First-principles data

crystal & space group & system & theory & remark & result \\
\hline
m-hafnium oxide & - & Si(Hf)-Liᵢ & PBE0 & some electrons of Si_Hf(-2) may be the host's own & pairing energy ((Si(Hf)–Liᵢ)⁻ formed from Si(Hf)²⁻ + Liᵢ⁺, positive if bound) 1.67 eV \\
α-alumina & - & C(O)-Si(Al) & r2SCAN & - & pairing energy ((C(O)–Si(Al))³⁺ formed from C(O)²⁺ + Si(Al)⁺, positive if bound) -0.14 eV; pairing energy ((C(O)–Si(Al))²⁺ formed from C(O)⁺ + Si(Al)⁺, positive if bound) 0.46 eV; pairing energy ((C(O)–Si(Al))⁺ formed from C(O)⁰ + Si(Al)⁺, positive if bound) 0.84 eV; pairing energy ((C(O)–Si(Al))⁰ formed from C(O)⁻ + Si(Al)⁺, positive if bound) 1.52 eV; pairing energy ((C(O)–Si(Al))⁻ formed from C(O)²⁻ + Si(Al)⁺, positive if bound) 2.22 eV; pairing energy ((C(O)–Si(Al))³⁻ formed from C(O)²⁻ + Si(Al)⁻, positive if bound) 1.17 eV \\
wurtzite aluminum nitride & P6₃mc & Li(Al)-Si(Al) & HSE06 & - & pairing energy (Fermi energy at the valence band edge, positive if bound) -0.12 eV; pairing energy (Fermi energy at mid-gap, positive if bound) 1.26 eV; pairing energy (Fermi energy at the conduction band edge, positive if bound) 1.14 eV; pairing energy (neutral defects, positive if bound) 5.30 eV \\
wurtzite gallium nitride & - & Mn(Ga)-Fᵢ & r2SCAN & Mn_Ga–F_i can rearrange into a lower defect; F_i can rearrange into a lower defect & pairing energy ((Mn(Ga)–Fᵢ)²⁺ formed from Mn(Ga)⁺ + Fᵢ⁺, positive if bound) 1.29 eV; pairing energy ((Mn(Ga)–Fᵢ)⁺ formed from Mn(Ga)⁺ + Fᵢ⁰, positive if bound) 1.56 eV; pairing energy ((Mn(Ga)–Fᵢ)⁰ formed from Mn(Ga)⁺ + Fᵢ⁻, positive if bound) 1.29 eV; pairing energy ((Mn(Ga)–Fᵢ)⁻ formed from Mn(Ga)⁰ + Fᵢ⁻, positive if bound) 1.09 eV; pairing energy ((Mn(Ga)–Fᵢ)²⁻ formed from Mn(Ga)⁻ + Fᵢ⁻, positive if bound) -0.26 eV \\
wurtzite ZnO & P63mc & In on Zn's site next to In on Zn's site & HSE06 & - & pairing energy (Fermi energy at the valence band edge, positive if bound) -0.50 eV; pairing energy (Fermi energy at mid-gap, positive if bound) -0.50 eV; pairing energy (Fermi energy at the conduction band edge, positive if bound) -0.50 eV; pairing energy (neutral defects, positive if bound) -0.50 eV \\
quartz (silica) & P3₂21 & N(O)-N(O) & HSE06 & - & pairing energy ((N(O)–N(O))⁺ formed from N(O)⁰ + N(O)⁺, positive if bound) 2.25 eV; pairing energy ((N(O)–N(O))⁻ formed from N(O)⁻ + N(O)⁰, positive if bound) 0.29 eV; pairing energy ((N(O)–N(O))²⁻ formed from N(O)⁻ + N(O)⁻, positive if bound) -0.84 eV \\
ordered Hf₀.₅Zr₀.₅O₂ & Pc & La(Zr)-Sc(Hf), ordered arrangement of the alloy atoms & r2SCAN & - & pairing energy ((La(Zr)–Sc(Hf))⁰ formed from La(Zr)⁰ + Sc(Hf)⁰, positive if bound) 0.62 eV; pairing energy ((La(Zr)–Sc(Hf))²⁻ formed from La(Zr)⁻ + Sc(Hf)⁻, positive if bound) -0.09 eV \\
4H-silicon carbide & - & Cl(C)-Vac(C) & r2SCAN & Cl_C–v_C(-1) has rearranged away from the named sites & pairing energy ((Cl(C)–Vac(C))⁻ formed from Cl(C)⁰ + Vac(C)⁻, positive if bound) 2.79 eV \\
monoclinic gallium oxide & - & Sn(Ga)-Sn(Ga) & HSE06 & - & pairing energy (Fermi level at the host's own trapped hole's level, positive if bound) -0.49 eV; pairing energy (Fermi energy at mid-gap, positive if bound) -0.49 eV; pairing energy (Fermi energy at the conduction band edge, positive if bound) -0.49 eV; pairing energy (neutral defects, positive if bound) -0.49 eV \\
rutile germanium dioxide & P4₂/mnm & As(Ge)-N(O) & HSE06 & As_Ge–N_O(+4) has rearranged away from the named sites; As_Ge–N_O(+4) may not be converged & pairing energy ((As(Ge)–N(O))⁴⁺ formed from As(Ge)⁺ + N(O)³⁺, positive if bound) -0.25 eV \\
rutile TiO2 & P42/mnm & vacancy of O next to a vacancy of Ti & HSE06 & sensitive to the host's soft mode; the host may rearrange around v_O–v_Ti(+1); the host may rearrange around v_Ti(-1) & pairing energy ((Vac(O)–Vac(Ti))⁺ formed from Vac(O)²⁺ + Vac(Ti)⁻, positive if bound) 1.37 eV \\
beta-Si3N4 & P63/m & Mg on Si's site next to P on Si's site & HSE06 & - & pairing energy ((Mg(Si)–P(Si))⁺ formed from Mg(Si)⁰ + P(Si)⁺, positive if bound) 0.57 eV; pairing energy ((Mg(Si)–P(Si))⁰ formed from Mg(Si)⁻ + P(Si)⁺, positive if bound) 1.01 eV; pairing energy ((Mg(Si)–P(Si))⁻ formed from Mg(Si)²⁻ + P(Si)⁺, positive if bound) 1.52 eV; pairing energy ((Mg(Si)–P(Si))³⁻ formed from Mg(Si)²⁻ + P(Si)⁻, positive if bound) -0.37 eV \\